intermetallic Sc2Co3Pt (P6_3/mmc, no. 194) by r2SCAN => width of the hyperbolic region 0.00 eV, mean imaginary dielectric constant ε₂ due to interband transitions at wavelengths of 800 to 2500 nm 45